Calculated properties

Compound & Symmetry & Case & Method & Result \\
\hline
monoclinic Y$_{2}$Ru$_{2}$B$_{2}$C & C2/m & - & r2SCAN & Ru–C nearest-neighbor distance 1.89 Å; Ru–B nearest-neighbor distance 2.08 Å; Y–C nearest-neighbor distance 2.55 Å \\
tetragonal Am$_{2}$GeMoO$_{8}$ & I$\bar{4}$ & - & r2SCAN shifted to the HSE06 gap & ordinary index n$_{o}$ at 589 nm (E ⊥ c) 2.36; refractive index along the c axis at 589 nm 2.31 \\
hexagonal La$_{3}$RhIn$_{3}$Ge$_{2}$ & P$\bar{6}$2m & - & r2SCAN & density of states at the Fermi energy 0.34 per eV per atom \\
orthorhombic Sr$_{2}$CdSb$_{2}$ & Cmc2$_{1}$ & - & HSEsol & calculated smallest valence-to-conduction band gap at the same k-point 1.211 eV \\
rhombohedral MgCdZnTe$_{3}$ & R3m & - & LDA & harmonic average of the effective mass of holes over crystal directions 0.239 m0 \\
orthorhombic ScCu$_{2}$ & Imma & - & r2SCAN with the coupling to phonons & Sommerfeld coefficient γ (r2SCAN, SOC-corrected where applicable) 7.85 mJ/(mol K²) \\
orthorhombic BaPdS$_{2}$(110) covered by monoclinic HfSe$_{3}$(001) & - & - & r2SCAN+rVV10 with HSE06 band edges & hole barrier from HfSe$_{3}$ into BaPdS$_{2}$ -0.293 eV; electron barrier from BaPdS$_{2}$ into HfSe$_{3}$ -0.669 eV \\
LaNi4Al6 & P-6m2 & - & r2SCAN & bulk modulus B 126 GPa \\
tetragonal SrNbP & P4/nmm & - & r2SCAN+rVV10 & electric field gradient (EFG) V$_{zz}$ at strontium nuclei -4.19 ×10²¹ V/m²; η of the EFG at Sr 0.00; magnitude of e²qQ/h at the Sr site 30.9 MHz; highest Sr NQR frequency 5.15 MHz; electric field gradient (EFG) V$_{zz}$ at niobium nuclei 3.15 ×10²¹ V/m²; η of the EFG at Nb 0.00 \\
CsRa2Nb3O10 & P4/mmm & - & r2SCAN & r2SCAN-calculated gap in the absence of spin-orbit effects 1.96 eV \\
orthorhombic Ba$_{4}$Ru$_{3}$O$_{10}$ & Cmce & neutral O vacancy defect (Vac$_\text{O}$), at (0, 0.23, 0.35), Wyckoff 8f, μ_O at the O-rich limit & r2SCAN & formation energy without structural relaxation 3.99 eV; net moment change 0.0 μ_B \\
tetragonal SrZnPF & P4/nmm & Sr vacancy defect (Vac$_\text{Sr}$) & r2SCAN with HSE06 band edges & acceptor ionization energy (-/0) 0.05 eV; (-/0) thermodynamic transition level below the conduction band edge 1.66 eV; (2-/-) thermodynamic transition level above the valence band edge 0.20 eV; (2-/-) thermodynamic transition level below the conduction band edge 1.51 eV \\